Computed values

crystal & theory & shortest distance across the interface [Å] \\
\hline
tetragonal germanium dioxide (101) covered by SrCaSn(001) & r²SCAN+rVV10 & 2.17 \\
disilicon dinitride oxide (100) covered by lanthanum gallate (110) & r²SCAN+rVV10 & 1.63 \\